{"compound": "Cs3RbAg2PAs", "space_group": "Pm", "method": "Hartree-Fock", "remark": "doubtful: it includes the strain energy of another functional's geometry", "E_mix (ref. Cs₄Ag₂PAs and Rb₄Ag₂PAs, both Amm2) [meV/atom]": 2.823}
{"compound": "Cd6ZnS7", "space_group": "R3m", "method": "PBEsol", "elastic constant C13 [GPa]": 45.14, "elastic constant C33 [GPa]": 104.8, "elastic constant C44 [GPa]": 16.17, "polycrystalline Poisson's ratio ν (Hill average)": 0.364, "longitudinal wave velocity of the polycrystalline aggregate [km/s]": 4.284, "shear sound speed (polycrystalline) [km/s]": 1.978}
{"compound": "Ag₆GaAl", "space_group": "No. 123", "method": "r2SCAN", "unscreened free-carrier plasma energy ħω_p [eV]": 7.97, "unscreened plasma energy (minimum over polarisation directions) [eV]": 7.85, "−Re(ε)/Im(ε) at a wavelength of 633 nm": 2.5, "opaque-surface solar absorptance α_sol [%]": 17, "T_lum (film thickness 10 nm) [%]": 38, "hyperbolic window width [eV]": 0.00}
{"compound": "NbRuP", "space_group": "No. 62", "system": "dilute Ge impurity", "method": "r2SCAN", "remark": "it replaces P", "dissolution energy at saturation [eV]": 0.00, "change in volume on solute incorporation [Å³ per solute atom]": 4.2}